When the (101) surface of ZrTiAs (I4/mmm) (ending in half a plane of Ti over Zr) is calculated with r²SCAN, the outer atoms move out from slab middle (Ti) is -0.11 Å.